DFT results

| formula | symmetry | case | functional | remark | result | experiment |
|---|---|---|---|---|---|---|
| Ga2IrLi4 | R-3m | - | DFT-r2SCAN | - | volume 15 Å³/atom | - |
| RhSnZn | P4/nmm | - | DFT-r2SCAN | - | electrons per atom (filled shells, Sn 5p) 2.6; band centre from the Fermi level (filled shells, Sn 5p) -3.64 eV | - |
| SnZnSeTe | P63mc | - | r2SCAN+rVV10 | - | volume 30 Å³/atom | - |
| CaNiRuB2 | I-4m2 | - | DFT-r2SCAN | - | unscreened plasma energy of free electrons 2.03 eV; least unscreened plasma energy over polarisations 0.71 eV; lowest plasmon 7.02 eV; sunlight absorbed by an opaque piece 50 %; daylight through a 10 nm film 34 %; width of hyperbolic range 0.00 eV | - |
| Na2NpTi2S6 | C2/m | - | DFT-r2SCAN | - | cohesive energy 4.72 eV/atom; density 3.98 g/cm³; formation energy with spin-orbit coupling -1.663 eV/atom | - |
| In3S3Se | I-43m | - | DFT-r2SCAN | - | mean Bader basin volume (In) 16.7 Å³; mean Bader basin volume (Se) 33.7 Å³; mean Bader basin volume (S) 26.3 Å³ | - |
| B1 barium sulphide | - | - | rVV10 | - | lattice constant a 6.420 Å | a = 6.38 Å (cF8) |
| Fe2VGa | Fm-3m | (111) surface, ending in V over Fe | DFT-r2SCAN | - | work function 3.8 eV | - |
| VMoSi3Ge | Cm | - | DFT-HSE06 | - | volume 13 Å³/atom | - |
| HfV2O5 | Cc | - | r2SCAN+U | - | largest atomic moment 1.51 μB; magnetisation 0.00 T; lead of parallel spins over the best other order -3 meV per magnetic atom | - |
| AsI3La6Si2 | C2/m | - | r2SCAN+rVV10 | - | unscreened plasma energy of free electrons 3.02 eV; least unscreened plasma energy over polarisations 1.79 eV; lowest plasmon 11.86 eV; sunlight absorbed by an opaque piece 62 %; daylight through a 10 nm film 57 %; width of hyperbolic range 0.52 eV | - |
| cubic gallium phosphide (100) grown on monoclinic lanthanum disilicate (011), fit 2 | - | - | r2SCAN+rVV10 | - | work of separation 1.28 J/m²; shortest distance across 1.93 Å; interface dipole 3.47 eV | - |
| AgZn8 | I4/mmm | - | DFT-r2SCAN | - | absorption of a small sphere in water (400 to 700 nm) 8.7 μm²/μm³; absorption of a small sphere in water (700 to 1350 nm) 0.77 μm²/μm³ | - |
| GeTe2 | Pa-3 | - | DFT-PBEsol | doubtful | density of states within about 0.4 eV of the Fermi level 0.483 states/eV per atom | - |
| molybdic oxide | P6/mmm | - | DFT-r2SCAN | - | electron mass (in the ab plane) 0.44 m_e; electron mass (along c) 0.16 m_e | - |
| tin ditelluride | P6_3mc | -1% isotropic strain within the (0001) plane | rev-vdW-DF2 | doubtful: it relaxed to a cell whose proportions differ from the given one's by over 8% | density of states within about 0.2 eV of the Fermi level 0.569 states/eV per atom; energy relative to the unstrained cell 1.167 meV/atom; mean in-plane stress, positive in tension -0.571 GPa | - |
| MnHfSb2 | P-3m1 | - | HSE12 | - | bulk modulus 65 GPa | - |
| PZT 50/50 | R3m | Zr antisite on the Ti site (Zr_Ti) | r2SCAN with HSE06 band edges | - | transition level above valence band (+1/0) 0.21 eV; transition level below conduction band (+1/0) 3.67 eV | - |
| CoGe4Ir2 | C2/m | - | DFT-PBEsol | - | volume 15 Å³/atom | - |
| Au2GaInO4 | P-3m1 | - | G₀W₀@r2SCAN (with r2SCAN's spin-orbit coupling added) | - | computed least direct gap by G0W0 with spin-orbit coupling 2.56 eV; computed excess of the least direct gap over the band gap by G0W0 with spin-orbit coupling 1.54 eV | - |
| CrKO4Sr | Pnma | - | r2SCAN+U | - | mean Bader charge (K) 0.85 e; mean Bader charge (Sr) 1.66 e; mean Bader charge (Cr) 2.05 e; mean Bader charge (O) -1.14 e | - |
| Fe2InZr2 | Cmmm | - | r2SCAN with spin–orbit coupling | - | magnetic anisotropy constant 1.18 MJ/m³; magnetic anisotropy energy 0.34 meV per magnetic atom | - |
| Y2Ru3Ga4 | Fmmm | - | DFT-r2SCAN | - | computed band gap 0.0 eV | - |
| FGaO | P4_12_12 | - | optB86b-vdW | - | formation energy -2.3 eV/atom | - |
| Ca2GaNi | R3m | - | r2SCAN+rVV10 | metallic, and in good metals electrons carry most of the heat | electronic thermal conductivity by Wiedemann Franz at 300 K (r2SCAN) 30 W/(m K); bulk over shear modulus 4.40; longitudinal sound speed 3.54 km/s; transverse sound speed 1.48 km/s; mean sound speed 1.67 km/s; Debye temperature 166 K; minimum lattice thermal conductivity 0.40 W/(m K) | - |
| AsCo4Mn3 | I4/mmm | - | DFT-r2SCAN | - | mean Bader charge (Mn) 0.54 e; mean Bader charge (Co) -0.30 e; mean Bader charge (As) -0.41 e | - |
| AgLaO2 | P6_3/mmc | hole carriers | r2SCAN with spin–orbit coupling | - | Seebeck coefficient at 900 K (doping 1e+18 per cm³) 886 μV/K; Seebeck coefficient at 900 K (doping 1e+19 per cm³) 688 μV/K; Seebeck coefficient at 900 K (doping 1e+20 per cm³) 490 μV/K; Seebeck coefficient at 900 K (doping 1e+21 per cm³) 293 μV/K | - |
| B3RhTa | Cmcm | - | DFT-r2SCAN | - | formation energy -0.6 eV/atom | - |
| trilithium heptaphosphide | P2_12_12_1 | substitutional Si impurity at the P site (Si_P), Wyckoff 4a (0.03, 0.94, 0.57), at the chemical potential limit that most favors the defect | r2SCAN with HSE06 band edges | further charges may be stable | formation energy with Fermi level in mid gap 1.11 eV | - |
| CuAlTeS | I212121 | - | DFT-r2SCAN | - | mean phonon frequency (Cu) 109 cm-1; mean phonon frequency (Al) 300 cm-1; mean phonon frequency (Te) 122 cm-1; mean phonon frequency (S) 253 cm-1 | - |
| CeHgS5Sr2 | Cmc2_1 | - | r2SCAN+rVV10 | - | nearest neighbours (Hg–S) 2.42 Å; nearest neighbours (Ce–S) 2.66 Å; nearest neighbours (Sr–S) 3.00 Å | - |
| carbon subsulfide | Cmce | under an applied pressure of 2 GPa | DFT (LDA) | - | lowest optical phonon at the zone centre (negative if imaginary) 43.58 cm⁻¹ | - |